{"compound": "YZnNiGe2", "space_group": "I-4m2", "method": "PBEsol", "lowest zone-center optical phonon frequency (negative if imaginary) [cm-1]": 55.99}
{"compound": "TiW2O8", "space_group": "P-3m1", "system": "using the HfW2O8 cell parameters", "method": "PET-OMat-S+D3(BJ) (machine-learned potential)", "lowest zone-center optical phonon frequency (negative if imaginary) [cm-1]": 58.65}